Calculated properties

CaPdF6 (P-31c); r2SCAN; highest polar LO phonon frequency: 663 1/cm
TlInSe2 (P63/mmc); r2SCAN+rVV10; magnetization M: 0.00 μ_B/atom